{"compound": "Ta2Ni3S8", "space_group": "Pbam", "method": "r2SCAN+SOC", "remark": "The undoped crystal's own electrons and holes change the coefficient by 10 μV/K or more up to 10¹⁹ per cm³ at 600 K and up to 10²⁰ at 900 K, and the second set's often at heavier doping and lower temperature too. Those values, of which some even have their sign reversed, hang on the gap, and on giving electrons and holes the same relaxation time. r2SCAN usually makes a gap too narrow", "undoped conductivity over relaxation time (a, 600 K) [×10¹⁸ per Ω m s]": 0.0081, "undoped conductivity over relaxation time (a, 900 K) [×10¹⁸ per Ω m s]": 0.14, "undoped conductivity over relaxation time (b, 600 K) [×10¹⁸ per Ω m s]": 0.0055, "undoped conductivity over relaxation time (b, 900 K) [×10¹⁸ per Ω m s]": 0.086, "undoped conductivity over relaxation time (c, 600 K) [×10¹⁸ per Ω m s]": 0.040, "undoped conductivity over relaxation time (c, 900 K) [×10¹⁸ per Ω m s]": 0.61}
{"compound": "CuAlOSe", "space_group": "P4/nmm", "method": "HSE06+SOC", "undoped conductivity over relaxation time (300 K) [×10¹⁸ per Ω m s]": 31, "undoped conductivity over relaxation time (600 K) [×10¹⁸ per Ω m s]": 38, "undoped conductivity over relaxation time (900 K) [×10¹⁸ per Ω m s]": 48}
{"compound": "FeSi-type RuGe", "method": "HSE06+SOC", "undoped conductivity over relaxation time (300 K) [×10¹⁸ per Ω m s]": 0.00046, "undoped conductivity over relaxation time (600 K) [×10¹⁸ per Ω m s]": 0.18, "undoped conductivity over relaxation time (900 K) [×10¹⁸ per Ω m s]": 1.5}
{"compound": "half-Heusler VRuSb", "space_group": "F-43m", "method": "r2SCAN+SOC", "remark": "The undoped crystal's own electrons and holes change the coefficient by 10 μV/K or more up to 10¹⁹ per cm³ at 600 K and up to 10²⁰ at 900 K, and the second set's often at heavier doping and lower temperature too. Those values, of which some even have their sign reversed, hang on the gap, and on giving electrons and holes the same relaxation time. HSE06 gives these bands a gap of 1.05 eV", "undoped conductivity over relaxation time (300 K) [×10¹⁸ per Ω m s]": 0.0012, "undoped conductivity over relaxation time (600 K) [×10¹⁸ per Ω m s]": 0.22, "undoped conductivity over relaxation time (900 K) [×10¹⁸ per Ω m s]": 1.8}
{"compound": "CsAuSe3", "space_group": "C2/c", "method": "HSE06+SOC", "undoped conductivity over relaxation time (900 K) [×10¹⁸ per Ω m s]": 0.00013}
{"compound": "CuNbO3", "space_group": "C2/m", "method": "r2SCAN+SOC", "remark": "The undoped crystal's own electrons and holes change the coefficient by 10 μV/K or more up to 10¹⁹ per cm³ at 900 K, and the second set's often at heavier doping and lower temperature too. Those values, of which some even have their sign reversed, hang on the gap, and on giving electrons and holes the same relaxation time. r2SCAN usually makes a gap too narrow. HSE06 gives these bands a gap of 2.19 eV; The holes are so heavy that they may hop rather than move in bands, which the calculation assumes", "undoped conductivity over relaxation time (600 K) [×10¹⁸ per Ω m s]": 0.00012, "undoped conductivity over relaxation time (900 K) [×10¹⁸ per Ω m s]": 0.0070}
{"compound": "Sr3GaN3", "space_group": "P63/m", "method": "HSE06+SOC", "undoped conductivity over relaxation time (a, 900 K) [×10¹⁸ per Ω m s]": 0.0020, "undoped conductivity over relaxation time (c, 900 K) [×10¹⁸ per Ω m s]": 0.0016}
{"compound": "NbSeBr3", "space_group": "P2/c", "method": "HSE06+SOC", "undoped conductivity over relaxation time (best conducting, 900 K) [×10¹⁸ per Ω m s]": 0.00030, "undoped conductivity over relaxation time (second, 900 K) [×10¹⁸ per Ω m s]": 0.00015, "undoped conductivity over relaxation time (third, 900 K) [×10¹⁸ per Ω m s]": 4.7e-05}